First-principles data

Q: What does PBE force theorem, Monte Carlo give for MnCoGe [P4/nmm] (transition: Néel)?
A: The antiferromagnetic ordering temperature T_N (force theorem) is 580 K.

Q: What does PBE force theorem, Monte Carlo give for Mn2La2Si2C [C2/m, #12] (transition: Néel)?
A: The antiferromagnetic ordering temperature T_N (force theorem) is 413 K.